GW (G0W0 from r²SCAN) gives a Se substitutional on F (Se$_\text{F}$) (3-fold site) in KH$_4$F$_5$ (I4$_1$/a, no. 88) (1 in 20) a theoretical HOMO-LUMO energy gap ΔE$_{HL}$ of 5.227 eV.
mBEEF predicts that a neutral Sb-on-As antisite defect (Sb$_\text{As}$) (site 2 of 2) in In$_6$P$_2$As$_3$Sb (P$\bar{4}$m2, no. 115) (24-atom cell) has a theoretical HOMO-LUMO energy gap ΔE$_{HL}$ of 0.135 eV.
HSE06 predicts that a neutral vacant Br site (Va$_\text{Br}$) (3-fold site) in Rb$_2$PoBr$_6$ (I4/m, no. 87) (36-atom cell) has a theoretical HOMO-LUMO energy gap ΔE$_{HL}$ of 1.463 eV, a net magnetic moment of the simulation cell (spin only) of 1 μ_B and a largest atomic spin magnetic moment of 0.379 μ_B.
HSE06 gives an As substitutional on S (As$_\text{S}$) (site 1 of 6) in CdZn$_7$S$_6$Se$_2$ (Cm, no. 8) (1 in 12) a theoretical HOMO-LUMO energy gap ΔE$_{HL}$ of 0.000 eV.
HSE06 predicts that a Hg substitutional on Ag (Hg$_\text{Ag}$) in AgH$_3$NBr (P2$_1$/m, no. 11) (1 in 8) has a theoretical HOMO-LUMO energy gap ΔE$_{HL}$ of 1.029 eV, a net magnetic moment of the simulation cell (spin only) of 1 μ_B and a largest atomic spin magnetic moment of 0.242 μ_B.
HSE06 predicts that Hg substituting for Al (next to 2 N) in Ga3Al2N2As3 (Cm) (1 in 8) has a theoretical HOMO-LUMO energy gap ΔE$_{HL}$ of 0.000 eV.
SOGGA gives TaNb$_7$As$_3$P$_5$ (C2, no. 5) a theoretical HOMO-LUMO energy gap ΔE$_{HL}$ of 0.000 eV.